Simulation summary

Crystal	Space group	Method	Remark	Result
trigonal Zr2PdNi3Al2	P3m1	MACE-MPA-0 (machine-learned potential)	-	unit-cell volume 123.2 Å³; number of atoms in the cell 8; volume per atom 15.40 Å³
monoclinic Al5InAs6	Cm	PBEsol	doubtful	unit-cell volume 568.8 Å³; number of formula units Z 2